1. CaBeCoGe2 in P4/nmm, no. 129: PBE magnetic moment 0.00 μB/formula unit
2. Cs2VOF5 in Cmcm: r2SCAN net moment m per formula unit 0.00 Bohr magnetons
3. Rb2ScInF6 in Fm-3m: r2SCAN total spin moment 0.00 μB per formula unit
4. BiIn2Te3 in P-3m1: r2SCAN+rVV10 net moment per formula unit 0.00 μB